DFT results

formula, space group, case, expt., method, remark, result
MgZrN2, #141, Ni-on-Zr substitution (Ni_Zr), -, r2SCAN with HSE06 band edges, further charges may be stable, zero phonon line (hole capture at charge -1) 0.82 eV; relaxation energy (hole capture at charge -1) 0.43 eV; mean phonon energy (hole capture at charge -1) 56 meV; lower bound on the Huang Rhys factor (hole capture at charge -1) 7.7; classical barrier to nonradiative capture (hole capture at charge -1) 0.09 eV
YScInAl, #99, -, -, r2SCAN meta-GGA, -, plasma frequency 3.25 eV; rms Fermi velocity 4.39 ×10⁵ m/s; resistivity times mean free path 24.1 ×10⁻¹⁶ Ω m²; lowest plasma frequency 3.06 eV; highest plasma frequency 3.35 eV; resistivity times mean free path along best axis 23.0 ×10⁻¹⁶ Ω m²
C15H9BrN2O, #2, -, -, r2SCAN + SOC, -, valence spin splitting 0.00 meV; valence spin splitting coefficient α 0.00 eV Å; conduction spin splitting 0.00 meV; conduction spin splitting coefficient α 0.00 eV Å
NaEuSiO4, #62, -, -, r2SCAN meta-GGA, -, effective density of valence states at 300 K 6.5e+19 per cm³; distance to the next valence band of its spin 0.00 eV; distance to the valence top of the other spin 0.55 eV
Ca2HfS4, #65, conduction-band electrons, -, r2SCAN + SOC, -, Seebeck coefficient at 900 K (doping 1e+18 per cm³) -668 μV/K; Seebeck coefficient at 900 K (doping 1e+19 per cm³) -470 μV/K; Seebeck coefficient at 900 K (doping 1e+20 per cm³) -279 μV/K; Seebeck coefficient at 900 K (doping 1e+21 per cm³) -116 μV/K
LiCl (100)/CsPbCl3 (100) heterostructure, -, -, -, r2SCAN+rVV10 with HSE06 band edges, -, valence offset (film less substrate) -2.60 eV; conduction offset (film less substrate) 3.74 eV
BaSrCaWO6, #8, -, -, r2SCAN meta-GGA, -, powder d 0.84 pm/V; largest d with pump and harmonic polarised alike 1.16 pm/V; Miller ratio 0.029 pm/V
Mg4ZnIn7, #164, -, -, r2SCAN meta-GGA, -, states at the Fermi level per eV per atom of its element (Zn 3d) 0.009; states at the Fermi level per eV per atom of its element (In 5s) 0.11; states at the Fermi level per eV per atom of its element (In 5p) 0.34
KLiHfF6, P-31c, -, -, r2SCAN meta-GGA, -, energy above hull 31 meV/atom; cohesive energy 5.24 eV/atom; density 3.95 g/cm³; formation energy with spin-orbit coupling -3.680 eV/atom
Hf3ZrN4, Pm-3m, -, -, r2SCAN meta-GGA, -, bulk modulus 278 GPa
PtTe2 on GeS, -, -, -, r2SCAN+rVV10 with HSE06 band edges, this method failed a lab check: barrier for holes, hole barrier from the lower sheet into the upper -0.933 eV
ordered Ta0.75Nb0.25, #63, -, "Ta0.75Nb0.25 (alloy, Im-3m): Debye temperature 260 K", r2SCAN meta-GGA, "metallic, and in good metals electrons carry most of the heat", electronic thermal conductivity by Wiedemann Franz at 300 K 35 W/(m K); bulk over shear modulus 3.36; longitudinal sound speed 4.32 km/s; transverse sound speed 2.00 km/s; mean sound speed 2.25 km/s; Debye temperature 255 K; minimum lattice thermal conductivity 0.67 W/(m K)
Mg2Pd5Pt4, #2, -, -, r2SCAN meta-GGA, -, elastic constant (C11) 297 GPa; elastic constant (C12) 118 GPa; elastic constant (C13) 141 GPa; elastic constant (C22) 272 GPa; elastic constant (C23) 127 GPa; elastic constant (C33) 268 GPa
Sr3Au4Al2, #12, -, -, r2SCAN meta-GGA, -, bulk modulus 52 GPa
"I4/mmm Ba4As2O(101) on Immm LiC(101), fit 3", -, -, -, r2SCAN+rVV10, -, work of separation 0.505 J/m²; shortest distance across 1.83 Å; interface dipole -0.248 eV
NaInF2Cl2, #123, -, -, GGA-PBEsol, -, volume 22.9 Å³/atom
C12H28N6NiO6, #2, -, -, r2SCAN+rVV10, -, volume 7.7 Å³/atom
Pt3Ge, #12, -, -, r2SCAN meta-GGA, -, elastic constant (C11) 281 GPa; elastic constant (C12) 196 GPa; elastic constant (C13) 194 GPa; elastic constant (C22) 263 GPa; elastic constant (C23) 172 GPa; elastic constant (C33) 256 GPa
KHgScBr6, #163, -, -, r2SCAN+rVV10, -, mean Bader charge (K) 0.86 e; mean Bader charge (Hg) 0.80 e; mean Bader charge (Sc) 1.94 e; mean Bader charge (Br) -0.60 e
lithium cuprate, #71, calculated at 300 K, -, r2SCAN meta-GGA, -, median free path (heat carriers) 41 nm; median speed (heat carriers) 3.8 km/s; median lifetime (heat carriers) 9.6 ps
C18H11BF5NO, P-1, -, -, r2SCAN+rVV10, -, formation energy -0.50 eV/atom
Sc2TiAlN, P4/mmm, -, -, r2SCAN meta-GGA, -, quadrupole coupling size (Ti) 61.4 MHz; highest NQR line (Ti) 13.2 MHz; field gradient Vzz (Al) -0.54 ×10²¹ V/m²; field gradient's asymmetry (Al) 0.00; quadrupole coupling size (Al) 1.91 MHz; highest NQR line (Al) 0.574 MHz
C2H6ClCuN7, P21/c, -, -, r2SCAN+rVV10, -, mean Bader basin volume (Cu) 9.9 Å³; mean Bader basin volume (C) 8.2 Å³; mean Bader basin volume (N) 13.3 Å³; mean Bader basin volume (H) 5.0 Å³; mean Bader basin volume (Cl) 26.5 Å³
Mo3B2 (100)/YOF (01-12), -, -, -, r2SCAN+rVV10, -, shortest distance across 2.06 Å; interface dipole 1.49 eV